Computed values

At the DFT (r2SCAN) level, hexagonal Ni7Tb3B2 [P6_3/mmc] shows an energy above hull of 0.0 meV/atom, a states at Fermi level of 0.46 per eV per atom, an unenhanced Sommerfeld coefficient of 13.1 mJ/(mol K²) and a density of 9.63 g/cm³.
At the DFT (r2SCAN) level, tetragonal Sn4La10O3 [I4/mmm] shows an energy above hull of 23 meV/atom, a cohesive energy of 5.17 eV/atom, a states at Fermi level of 0.87 per eV per atom, an unenhanced Sommerfeld coefficient of 34.7 mJ/(mol K²), a density of 6.80 g/cm³ and a formation energy with spin-orbit coupling of -1.591 eV/atom.
At the DFT (r2SCAN) level, tetragonal Rh4NiMo3 [I4/mmm] shows an energy above hull of 45 meV/atom, a cohesive energy of 5.57 eV/atom, a states at Fermi level of 0.71 per eV per atom, an unenhanced Sommerfeld coefficient of 13.44 mJ/(mol K²) and a density of 11.32 g/cm³.
At the DFT (r2SCAN) level, cubic IrMnCrGe [F-43m] shows an energy above hull of 40 meV/atom, a cohesive energy of 4.71 eV/atom, a states at Fermi level of 0.53 per eV per atom, an unenhanced Sommerfeld coefficient of 5.00 mJ/(mol K²), a density of 11.28 g/cm³ and a formation energy with spin-orbit coupling of -0.270 eV/atom.
At the DFT (r2SCAN) level, orthorhombic Rh4Zr3Ge4 [Immm] shows an energy above hull of 25 meV/atom, a cohesive energy of 5.84 eV/atom, a states at Fermi level of 0.52 per eV per atom, an unenhanced Sommerfeld coefficient of 13.6 mJ/(mol K²) and a density of 8.93 g/cm³.
At the r2SCAN+rVV10 level, MnSnSe4 [P2/m] shows an energy above hull of 44 meV/atom, a cohesive energy of 3.48 eV/atom, a states at Fermi level of 0.11 per eV per atom, an unenhanced Sommerfeld coefficient of 1.56 mJ/(mol K²), a density of 5.62 g/cm³ and a formation energy with spin-orbit coupling of -0.518 eV/atom.
According to DFT (r2SCAN), Ni5Zn [C2/m] has an energy above hull of 28 meV/atom, a cohesive energy of 4.18 eV/atom, a states at Fermi level of 0.95 per eV per atom, an unenhanced Sommerfeld coefficient of 13.50 mJ/(mol K²) and a density of 9.15 g/cm³.
At the DFT (r2SCAN) level, ErTl [Pm-3m] (remark: 4f levels left out) shows an energy above hull of 20 meV/atom, a states at Fermi level of 0.73 per eV per atom, an unenhanced Sommerfeld coefficient of 3.42 mJ/(mol K²), a density of 11.83 g/cm³ and a formation energy with spin-orbit coupling of -0.457 eV/atom.
According to DFT (r2SCAN), SrSi6 [Cmcm] has an energy above hull of 105 meV/atom, a cohesive energy of 4.33 eV/atom, a states at Fermi level of 0.26 per eV per atom, an unenhanced Sommerfeld coefficient of 4.20 mJ/(mol K²) and a density of 3.15 g/cm³.
At the DFT (r2SCAN) level, tetragonal Al3Ga4Sr [P4/mmm] shows an energy above hull of 87 meV/atom, a cohesive energy of 3.20 eV/atom, a states at Fermi level of 0.27 per eV per atom, an unenhanced Sommerfeld coefficient of 5.12 mJ/(mol K²) and a density of 4.46 g/cm³.
According to DFT (r2SCAN), hexagonal ZnZrMg14 [P-6m2] has an energy above hull of 57 meV/atom, a cohesive energy of 1.93 eV/atom, a states at Fermi level of 0.43 per eV per atom, an unenhanced Sommerfeld coefficient of 16.0 mJ/(mol K²) and a density of 2.36 g/cm³.
According to r2SCAN+rVV10, monoclinic SrTeSe2 [Pm] has an energy above hull of 94 meV/atom, a cohesive energy of 3.59 eV/atom, a states at Fermi level of 0.19 per eV per atom, an unenhanced Sommerfeld coefficient of 1.84 mJ/(mol K²), a density of 5.29 g/cm³ and a formation energy with spin-orbit coupling of -1.123 eV/atom.